formula  symmetry  system  method  result  measured
CaTi<sub>4</sub>O<sub>9</sub>  P4/n  -  r2SCAN meta-GGA  vibrational entropy at 50 K 11 J/(mol K); vibrational entropy at 100 K 52 J/(mol K); vibrational entropy at 200 K 154 J/(mol K); vibrational entropy at 298 K 245 J/(mol K); vibrational entropy at 600 K 449 J/(mol K); vibrational entropy at 1000 K 617 J/(mol K)  -
Zr<sub>4</sub>CuRh  P4/mmm  -  PBEsol+DMFT  γ 8.994 mJ/(mol K²)  -
Heusler ScPd2Sn  Fm-3m  -  r2SCAN meta-GGA  vibrational entropy at 50 K 27.6 J/(mol K); vibrational entropy at 100 K 70.0 J/(mol K); vibrational entropy at 200 K 129.2 J/(mol K); vibrational entropy at 298 K 166.8 J/(mol K); vibrational entropy at 600 K 235.2 J/(mol K); vibrational entropy at 1000 K 286.0 J/(mol K)  -
Sc<sub>4</sub>SnC<sub>2</sub>Sb  P-6m2  -  r2SCAN meta-GGA  E_above_hull 12 meV atom⁻¹; crystal binding energy relative to isolated atoms 5.47 eV per atom; N(E<sub>F</sub>) 0.40 per eV per atom; band value of the electronic specific heat coefficient 7.52 mJ/(mol K²); mass density 5.09 g/cm^3; E<sub>form</sub> (SOC) -0.829 eV per atom  -
SiOS  I-43m  -  a learned potential, quasi-harmonic to first order, at constant pressure, without any electrons' part, on a structure that the potential relaxed and DFT didn't  MLIP-predicted specific heat at constant pressure at 300 K 52.2 J/(mol K)  -
BaNbS3  Pm-3m  -  PBEsol+DMFT  γ 4.015 mJ/(mol K²)  -
CoNiW2P4  P-3m1  +4.5% shear strain between [0001] and [1-100]  PBEsol+DMFT  γ 7.360 mJ/(mol K²)  -
La<sub>7</sub>Co<sub>2</sub>Bi<sub>3</sub>  Cmmm  -  r²SCAN+rVV10  E_above_hull 77 meV atom⁻¹; crystal binding energy relative to isolated atoms 4.57 eV per atom; N(E<sub>F</sub>) 0.63 per eV per atom; band value of the electronic specific heat coefficient 17.8 mJ/(mol K²); mass density 7.93 g/cm^3; E<sub>form</sub> (SOC) -0.617 eV per atom  -
Mg<sub>6</sub>RhSb<sub>2</sub>  P-62m  -  r2SCAN meta-GGA  E_above_hull 56 meV atom⁻¹; crystal binding energy relative to isolated atoms 2.69 eV per atom; N(E<sub>F</sub>) 0.36 per eV per atom; band value of the electronic specific heat coefficient 7.56 mJ/(mol K²); mass density 4.19 g/cm^3; E<sub>form</sub> (SOC) -0.384 eV per atom  -
PdSn<sub>5</sub>  I4/mcm  -  r2SCAN meta-GGA  E_above_hull 156 meV atom⁻¹; crystal binding energy relative to isolated atoms 3.41 eV per atom; N(E<sub>F</sub>) 0.47 per eV per atom; band value of the electronic specific heat coefficient 6.66 mJ/(mol K²); mass density 7.60 g/cm^3; E<sub>form</sub> (SOC) -0.007 eV per atom  -
Sr<sub>12</sub>MgAu<sub>5</sub>  Immm  -  r2SCAN meta-GGA  E_above_hull 44 meV atom⁻¹; crystal binding energy relative to isolated atoms 2.71 eV per atom; N(E<sub>F</sub>) 0.82 per eV per atom; band value of the electronic specific heat coefficient 34.9 mJ/(mol K²); mass density 5.03 g/cm^3; E<sub>form</sub> (SOC) -0.467 eV per atom  -
YCu<sub>4</sub>In  F-43m  -  r2SCAN meta-GGA  E_above_hull 0.0 meV atom⁻¹; crystal binding energy relative to isolated atoms 3.99 eV per atom; N(E<sub>F</sub>) 0.04 per eV per atom; band value of the electronic specific heat coefficient 0.48 mJ/(mol K²); mass density 8.22 g/cm^3  -
Sr<sub>2</sub>Rh<sub>4</sub>InGe<sub>3</sub>  P-4m2  -  r2SCAN meta-GGA  E_above_hull 69 meV atom⁻¹; crystal binding energy relative to isolated atoms 4.66 eV per atom; N(E<sub>F</sub>) 0.46 per eV per atom; band value of the electronic specific heat coefficient 10.8 mJ/(mol K²); mass density 7.86 g/cm^3  -
Mg<sub>6</sub>TiNb<sub>2</sub>Pb<sub>3</sub>  C2/m  -  PBEsol+DMFT  γ 33.61 mJ/(mol K²)  -
PdAl<sub>2</sub>  Fm-3m  -  PET-OMAD-S (machine-learned potential)  average linear CTE at 300 K 6.377 10⁻⁶/K; Grüneisen coefficient at a temperature of 300 K 1.052; isobaric heat capacity at 300 K 68.55 J/(mol K); entropy (298.15 K) 83.13 J/(mol K)  -
FeB  Cmcm  -1.2% equibiaxial strain in (001)  PBEsol+DMFT  γ 28.70 mJ/(mol K²)  unstrained FeB (Pnma): Sommerfeld coefficient 10.33 mJ/(mol K²)
Cu(BF<sub>4</sub>)F  C2/c  -  r2SCAN meta-GGA  vibrational entropy at 50 K 20.3 J/(mol K); vibrational entropy at 100 K 53.9 J/(mol K); vibrational entropy at 200 K 112.0 J/(mol K); vibrational entropy at 298 K 157.5 J/(mol K); vibrational entropy at 600 K 256.9 J/(mol K); vibrational entropy at 1000 K 339.5 J/(mol K)  -
Sc<sub>3</sub>RuAl<sub>3</sub>Si<sub>2</sub>  P-62m  -  r2SCAN meta-GGA  E_above_hull 0.0 meV atom⁻¹; crystal binding energy relative to isolated atoms 5.09 eV per atom; N(E<sub>F</sub>) 0.22 per eV per atom; band value of the electronic specific heat coefficient 4.68 mJ/(mol K²); mass density 4.04 g/cm^3  -
Y8P3NS3  R-3m  -  r2SCAN meta-GGA  E_above_hull 78 meV atom⁻¹; crystal binding energy relative to isolated atoms 5.68 eV per atom; N(E<sub>F</sub>) 0.49 per eV per atom; band value of the electronic specific heat coefficient 17.2 mJ/(mol K²); mass density 4.52 g/cm^3  -
Ti<sub>3</sub>CN<sub>2</sub>(001) surface  P4/nmm  12.7 Å thick film  PBEsol+DMFT  γ 5.844 mJ/(mol K²)  -
TaVSi  P-62m  -  PBEsol+DMFT  γ 13.026 mJ/(mol K²)  -
TiBr<sub>2</sub>Cl  Amm2  -0.5% equibiaxial strain in (100)  PBEsol+DMFT  γ 16.680 mJ/(mol K²)  -
LaYAuZn  P4mm  -  r2SCAN meta-GGA  E_above_hull 29 meV atom⁻¹; crystal binding energy relative to isolated atoms 3.85 eV per atom; N(E<sub>F</sub>) 0.59 per eV per atom; band value of the electronic specific heat coefficient 5.60 mJ/(mol K²); mass density 8.25 g/cm^3; E<sub>form</sub> (SOC) -0.630 eV per atom  -
MgZr<sub>2</sub>Al  P4/mmm  -  r2SCAN meta-GGA  E_above_hull 95 meV atom⁻¹; crystal binding energy relative to isolated atoms 4.38 eV per atom; N(E<sub>F</sub>) 0.89 per eV per atom; band value of the electronic specific heat coefficient 8.40 mJ/(mol K²); mass density 4.74 g/cm^3  -
Co<sub>4</sub>ZrTaSi<sub>4</sub>  Cmmm  -  PBEsol+DMFT  γ 12.08 mJ/(mol K²)  -
SrMgCu  Immm  -  r2SCAN meta-GGA  E_above_hull 65 meV atom⁻¹; crystal binding energy relative to isolated atoms 2.50 eV per atom; N(E<sub>F</sub>) 0.57 per eV per atom; band value of the electronic specific heat coefficient 4.05 mJ/(mol K²); mass density 3.63 g/cm^3  -
Ta<sub>2</sub>CoB<sub>2</sub>  Immm  -  r2SCAN meta-GGA  E_above_hull 29 meV atom⁻¹; crystal binding energy relative to isolated atoms 7.30 eV per atom; N(E<sub>F</sub>) 0.38 per eV per atom; band value of the electronic specific heat coefficient 4.55 mJ/(mol K²); mass density 13.43 g/cm^3; E<sub>form</sub> (SOC) -0.695 eV per atom  -
Mg<sub>2</sub>TiAu<sub>3</sub>  P4/mmm  -  r2SCAN meta-GGA  E_above_hull 21 meV atom⁻¹; crystal binding energy relative to isolated atoms 3.61 eV per atom; N(E<sub>F</sub>) 0.45 per eV per atom; band value of the electronic specific heat coefficient 6.42 mJ/(mol K²); mass density 10.98 g/cm^3; E<sub>form</sub> (SOC) -0.562 eV per atom  -
ZnSnSbAs  I2<sub>1</sub>2<sub>1</sub>2<sub>1</sub>  -  r²SCAN+rVV10  vibrational entropy at 50 K 24.4 J/(mol K); vibrational entropy at 100 K 61.6 J/(mol K); vibrational entropy at 200 K 118.0 J/(mol K); vibrational entropy at 298 K 155.2 J/(mol K); vibrational entropy at 600 K 223.2 J/(mol K); vibrational entropy at 1000 K 274.0 J/(mol K)  -
ordered In<sub>0.875</sub>Al<sub>0.125</sub>Sb  F-43m  -  r²SCAN+rVV10  equilibrium volume at 300 K 34.09 Å³ per atom; ρ(300 K) 5.49 g/cm^3; B<sub>static</sub> 47 GPa; volumetric elastic modulus at 0 K 47 GPa; volumetric elastic modulus at 300 K 46 GPa; isobaric heat capacity at 300 K 48.2 J/(mol K)  -
Pt<sub>2</sub>FeGa  P4/mmm  -  r2SCAN meta-GGA  E_above_hull 69 meV atom⁻¹; crystal binding energy relative to isolated atoms 5.17 eV per atom; N(E<sub>F</sub>) 0.49 per eV per atom; band value of the electronic specific heat coefficient 4.60 mJ/(mol K²); mass density 14.98 g/cm^3; E<sub>form</sub> (SOC) -0.432 eV per atom  -
Ta<sub>5</sub>W<sub>4</sub>Co  P4/mmm  -  PBEsol+DMFT  γ 16.17 mJ/(mol K²)  -